Simulation summary

orthorhombic AuSn₄ (010)/monoclinic BiO₂ (111̄) by r²SCAN+rVV10 (remark: this method failed a lab check: work of separation) -> work of separation 1.96 J/m2
HfTi2Fe3 (space group P4/mmm) by DFT (r2SCAN) -> ⟨q_Bader⟩(Hf) 1.29 e, ⟨q_Bader⟩(Ti) 1.29 e, ⟨q_Bader⟩(Fe) -1.29 e
ordered Sr₀.₈Ca₀.₂Au (space group P4/mmm) by DFT (r2SCAN) -> real part of the relative permittivity at 633 nm -4.3, imaginary part of the dielectric function at 633 nm 4.6
(021) lanthanum(III) iodide surface (space group Cmcm), I termination above La, from the bulk band edges by r²SCAN+rVV10 -> VBM depth below vacuum 6.3 eV
GdMgPt (space group P6̄2m) by DFT (r2SCAN) -> unscreened intraband plasma energy 3.23 eV, lowest unscreened intraband plasma energy over electric-field directions 2.61 eV, lowest-energy plasmon 12.73 eV, plasmonic figure of merit −ε′/ε″ at 633 nm 0.18, fraction of incident sunlight absorbed by an opaque specimen 40 %, visible transmittance T_vis at a film thickness of 10 nm 28 %
Pt₆AgB₃ (space group Cm) by DFT (r2SCAN) -> EFG Vzz (Ag) 6.55 ×10²¹ V/m², asymmetry parameter of the electric field gradient at Ag 0.32
RbCuMnTe₂ (space group I4̄m2), -2.4% uniaxial strain along [001] by MACE-MPA-0 (machine-learned potential) -> V/N 29 Å3/atom
L12 scandium trialuminide (space group Pm3̄m) by r²SCAN, with independent particles -> extinction coefficient k of the film at 193 nm 2.73, 193 nm refractive index (RI) of the film 0.79, thickness for OD 3 at 193 nm 41 nm
MgPdInSb₃ (space group P3m1) by r²SCAN+rVV10 -> V/N 27 Å3/atom
BaAg₃Bi₂ (space group C2/m) by r²SCAN+rVV10 -> resistivity–mean free path product along the worst axis 117 ×10⁻¹⁶ Ω m²
Ru₄Al₁₃ (space group C2/m) by DFT (r2SCAN) -> elastic stiffness C46 -11.9 GPa
NbTiMoS₆ (space group P3m1), -2% biaxial strain in the (0001) plane by GFN1-xTB (tight binding) (remark: doubtful: it relaxed to a cell whose proportions differ from the given one's by over 8%) -> mean density of states in a window of roughly ±0.2 eV centred on EF 0.659 states/eV per atom, elastic strain energy 6.973 meV atom⁻¹, mean in-plane stress σ∥ (positive = tensile) -3.723 GPa
NaZr2(AsO4)3 (space group R-3c) by DFT (r2SCAN) -> specific heat at constant volume at 298 K 0.531 J g⁻¹ K⁻¹
N replacing Ge or Si at the interface between Ge and the Si(111) substrate, 1.95×10¹⁴ per cm² by DFT (r2SCAN) (remark: another sort of site lies lower) -> energy change on moving from the main interface site to an interstitial site in the bulk of silicon -0.19 eV, total energy with the impurity replacing Si in the interior of Si minus that with it at the main interface site 0.08 eV, substitutional dopant energy in the sixth silicon atomic layer from the interface, referenced to the primary interface site 0.07 eV, relative energy of the interface interstitial (main interface site as zero) -0.26 eV, energy difference ΔE (substitutional site in the 2nd Si atomic plane minus main interfacial site) 0.00 eV, energy of the substitutional solute in the first atomic layer on the Si side, relative to the primary interface site 0.50 eV
HfZr₂Ge₂ (space group P4/mbm) by DFT (r2SCAN) -> average interband contribution to Im(ε) in the 800–2500 nm range 28
Ag₃VSe₄ (space group P4̄3m) by AM05 (remark: doubtful) -> electron effective mass 3.39 m_e
YSe₃ (space group C2) by r²SCAN+rVV10 -> shear modulus G 14.5 GPa, elastic modulus 38.2 GPa, Poisson ratio (ν) 0.32, density ρ 4.96 g/cm³, bulk modulus 33.7 GPa, AU 3.5
Pd3Si (space group I-4) by DFT (r2SCAN) -> average interband contribution to Im(ε) in the 800–2500 nm range 40
Ba₃SSe₂ (space group Immm) by vdW-DF-C09 (remark: doubtful: it includes the strain energy of another functional's geometry) -> formation energy per atom -2.3 eV/atom
TiRu₇ (space group Fmm2) by GFN1-xTB (tight binding) (remark: without LO-TO splitting) -> highest phonon wavenumber at q = 0 (without LO–TO splitting) 262 1/cm
Zn₃BeS₄ (space group I4̄2m), mobile electrons by r²SCAN + SOC -> Seebeck coefficient at room temperature and a carrier concentration of 1e+18 cm⁻³ -313 uV/K, Seebeck coefficient at room temperature and a carrier concentration of 1e+19 cm⁻³ -136 uV/K, Seebeck coefficient at room temperature and a carrier concentration of 1e+20 cm⁻³ -46 uV/K
YTi₃Fe₈ (space group R3m) by r²SCAN + SOC -> local orbital moment on Y for spin quantisation along the c axis -0.003 μ_B
Mg₃Sc(AsO₄)(SO₄)₃ (space group P4̄m2) by hybrid DFT (HSE06) -> calculated energy band gap 6.5 eV
pirquitasite (AZTS) (space group I4̄) by DFT (r2SCAN) -> u_rms,∥c(Ag, 298 K) 0.186 angstrom, rms vibrational amplitude of silver in a direction perpendicular to c at 298 K 0.174 angstrom, u_rms,∥c(Zn, 298 K) 0.126 angstrom, rms vibrational amplitude of zinc in a direction perpendicular to c at 298 K 0.127 angstrom, u_rms,∥c(Sn, 298 K) 0.107 angstrom, rms vibrational amplitude of tin in a direction perpendicular to c at 298 K 0.107 angstrom
beryllium telluride (space group F4̄3m) by HSE06+D3 -> formation energy per atom -0.5 eV/atom
KMnAsCl₆ (space group P312) by r²SCAN+U+rVV10 -> energy above hull (E_hull) 57 meV atom⁻¹, density ρ 2.57 g/cm³
In (101) contact to monolayer BiOI by r²SCAN+rVV10 with HSE06 band edges (remark: this method failed a lab check: a barrier's change between two contacts, against spectra) -> p-type barrier height 2.47 eV
zinc-blende mercury(II) telluride, -4.5% biaxial strain in the (001) plane, other dimensions held by Stillinger-Weber (force field) -> minimum optical phonon frequency ω_min at the Γ point (imaginary modes negative) 184.7 1/cm
ordered Cs₀.₅Na₀.₅NO₃ (space group C2/c) by DFT (r2SCAN) -> electron DOS effective mass 6.9 m_e, Nc at room temperature 4.5e+20 cm⁻³, energy separation to the next conduction band 0.04 eV, mh* 34 m_e, valence-band density-of-states effective mass 25 m_e, NV (300 K) 3.1e+21 cm⁻³
Sc₅Ru₆Sb (space group Immm) by DFT (r2SCAN) -> resistivity–mean free path product along the worst axis 23.4 ×10⁻¹⁶ Ω m²
P4/nmm Ta2Se(001) on R-3m RbHoS2(0001) by r²SCAN+rVV10 -> smallest cross-interface atomic separation 3.42 angstrom, interface dipole 1.96 eV
amorphous Ge₃₁As₂₈Se₄₁ by r²SCAN+rVV10 (remark: a learned potential made the glass) -> density ρ 4.572 g/cm³, Young's modulus E 25.354 GPa, average coordination number Z 2.893, average distance between bonded atoms 2.441 angstrom, formation energy per atom (E_form) -0.073 eV/atom